Calculated properties

FeCoPt (P-3m1) was studied in r2SCAN, where its unit cell volume (Z = 2) equals 78.84 Å³ and its volume per atom equals 13.14 Å³.
Within PBE+D3(BJ), ordered Sb2Se0.5S1.5Te (Pm, no. 6) is found to have a unit cell volume (10 atoms) of 267.1 Å³.
Al3Pt2 (P-3m1, no. 164) was studied in r2SCAN, where its unit cell volume (5 atoms) equals 79.61 Å³.
Mg2ZnCd5O8 (Pm) was studied in PBEsol, where its unit cell volume (16 atoms) equals 231.9 Å³.
Ag2GeS2Se2Sr (P2_12_12, no. 18) was studied in HSE06, where its unit cell volume (16 atoms) equals 393.4 Å³ and its volume per atom equals 24.59 Å³.
Within r2SCAN, CaDyReH6 (F-43m) is found to have a unit cell volume of 365.8 Å³ and a number of formula units Z of 4.
PbSn2Se2Te (P3m1) was studied in rev-vdW-DF2, where its unit cell volume (6 atoms) equals 185.1 Å³.
Within r2SCAN, BaMg5Tl2 (Immm, no. 71) is found to have a unit cell volume (16 atoms) of 441.3 Å³ and a volume per atom of 27.58 Å³.
Within r2SCAN+U, CoF6MnPd (P312, no. 149) is found to have a unit cell volume (Z = 1) of 114.4 Å³.
Within r2SCAN, Hf4Co2NiPt (Pm) is found to have a unit cell volume (8 atoms) of 131.2 Å³.
Within r2SCAN+rVV10, Br2Cl4GdRb3 (C2, no. 5) is found to have a unit cell volume (20 atoms) of 792.6 Å³.
NbO6SrTa2 (Immm, no. 71) was studied in r2SCAN, where its unit cell volume (40 atoms) equals 500.4 Å³.
Within PBE, ellisite (Tl3AsS3) (R3m) is found to have a unit cell volume (hexagonal axes) of 614.0 Å³ and a number of atoms in the cell of 21.
SiBC (P-6m2) was studied in PET-OMat-S (machine-learned potential), where its unit cell volume (3 atoms) equals 30.54 Å³.
CeS (Fm-3m) was studied in MS2, where its unit cell volume (8 atoms) equals 179.9 Å³.
Within r2SCAN+rVV10, Ni2S5Y2 (R3, no. 146) is found to have a unit cell volume (hexagonal axes, Z = 24) of 4417 Å³.